DFT results

Compound, Symmetry, Theory, Result
Hf5Te4, I4/m, r2SCAN, magnetic moment 0.00 μB per formula unit
NiFeMn2, "P4/mmm, no. 123", PBEsol, total magnetic moment 7.44 μB per formula unit